Computed values

CrB-type YSi / r²SCAN / mean atomic volume: 21.7 Å³/atom
hexagonal Zr4SnC2Sb [#187] / r²SCAN / mean atomic volume: 18.1 Å³/atom
TlAgF4 [R-3m] / HSEsol / mean atomic volume: 14.1 Å³/atom
L12 Pt3Ni [#221] / HSEsol (remark: doubtful) / mean atomic volume: 14.0 Å³/atom
orthorhombic Ti2Ta2NbB6 [#65] / r²SCAN / mean atomic volume: 10.4 Å³/atom
tetragonal ScTiP [#129] / r2SCAN+rVV10 / mean atomic volume: 16.5 Å³/atom
monoclinic Y6Cu2N [#14] / r²SCAN / mean atomic volume: 23.8 Å³/atom
monoclinic MoOBr2 [#12], biaxially strained by +1.2% in the (100) plane / rev-vdW-DF2 / mean atomic volume: 21.8 Å³/atom
orthorhombic PrSiP3 [#33] / r²SCAN / mean atomic volume: 21.6 Å³/atom
tetragonal Nb5Mo4Pd [#123] / r²SCAN / mean atomic volume: 16.7 Å³/atom
SrCaLaBiO6 [Pc] / r2SCANh / mean atomic volume: 14.8 Å³/atom
Sn3Te4 [R-3m], +0.75% biaxial strain in the (0001) plane / rVV10 / mean atomic volume: 34.3 Å³/atom
rhombohedral MgZnO2 [#160] / LAK / mean atomic volume: 12.1 Å³/atom
BaMg2Ag3 [P4/mmm] / GGA-PBEsol / mean atomic volume: 21.6 Å³/atom
SrAg6In2 [P4/mmm] / r²SCAN / mean atomic volume: 22.0 Å³/atom
monoclinic Ta2O2N [#5] / r²SCAN / mean atomic volume: 11.6 Å³/atom